When RbTlSrCl6 (P-31c) is calculated with r²SCAN+rVV10, the energy above the convex hull is 55 meV/atom, the cohesion energy is 3.33 eV per atom, the crystal density is 3.27 g cm⁻³ and the spin-orbit-corrected formation energy per atom is -1.875 eV per atom.